DFT results

[DFT-r2SCAN] Y5AgSn3 (space group P63/mcm, No. 193): mean net atomic charge of Y from Bader analysis = 1.50 e, mean net atomic charge of Ag from Bader analysis = -1.07 e, mean net atomic charge of Sn from Bader analysis = -2.14 e
[DFT-r2SCAN] Rb3AgPd2F9 (space group P-3m1, No. 164): mean net atomic charge of Rb from Bader analysis = 0.91 e, mean net atomic charge of Ag from Bader analysis = 1.07 e, mean net atomic charge of Pd from Bader analysis = 1.34 e, mean net atomic charge of F from Bader analysis = -0.72 e
[r2SCAN+rVV10] C20H24N2O6 (space group P-1, No. 2): mean net atomic charge of C from Bader analysis = 0.36 e, mean net atomic charge of H from Bader analysis = 0.06 e, mean net atomic charge of O from Bader analysis = -1.16 e, mean net atomic charge of N from Bader analysis = -0.82 e
[DFT-r2SCAN] Ba6Au3Ge (space group P21/m, No. 11): mean net atomic charge of Ba from Bader analysis = 1.10 e, mean net atomic charge of Au from Bader analysis = -1.54 e, mean net atomic charge of Ge from Bader analysis = -2.00 e
[DFT-r2SCAN] ScPt2Ga2 (space group P21/m): mean net atomic charge of Sc from Bader analysis = 1.70 e, mean net atomic charge of Pt from Bader analysis = -1.36 e, mean net atomic charge of Ga from Bader analysis = 0.51 e
[DFT-r2SCAN] LaNiZnN (space group P4/nmm, No. 129): mean net atomic charge of La from Bader analysis = 1.77 e, mean net atomic charge of Ni from Bader analysis = -0.23 e, mean net atomic charge of Zn from Bader analysis = 0.05 e, mean net atomic charge of N from Bader analysis = -1.60 e
[r2SCAN+rVV10] CaBi (space group P63/mmc, No. 194): mean net atomic charge of Ca from Bader analysis = 1.40 e, mean net atomic charge of Bi from Bader analysis = -1.40 e
[DFT-r2SCAN] Sc2ZrZn5 (space group Amm2, No. 38): mean net atomic charge of Sc from Bader analysis = 1.42 e, mean net atomic charge of Zr from Bader analysis = 1.28 e, mean net atomic charge of Zn from Bader analysis = -0.82 e
[DFT-r2SCAN] MgZn(SO4)2 (space group P21/c): mean net atomic charge of Mg from Bader analysis = 1.79 e, mean net atomic charge of Zn from Bader analysis = 1.49 e, mean net atomic charge of S from Bader analysis = 4.12 e, mean net atomic charge of O from Bader analysis = -1.44 e
[r2SCAN+rVV10] CeSe2S (space group P21/m, No. 11): mean net atomic charge of Ce from Bader analysis = 1.87 e, mean net atomic charge of Se from Bader analysis = -0.40 e, mean net atomic charge of S from Bader analysis = -1.07 e
[r2SCAN+rVV10] K2NiSe2 (space group Immm, No. 71): mean net atomic charge of K from Bader analysis = 0.78 e, mean net atomic charge of Ni from Bader analysis = 0.29 e, mean net atomic charge of Se from Bader analysis = -0.92 e
[r2SCAN+rVV10] C15H13Cl2NO2 (space group P-1, No. 2): mean net atomic charge of C from Bader analysis = 0.19 e, mean net atomic charge of H from Bader analysis = 0.09 e, mean net atomic charge of O from Bader analysis = -1.20 e, mean net atomic charge of N from Bader analysis = -1.26 e, mean net atomic charge of Cl from Bader analysis = -0.24 e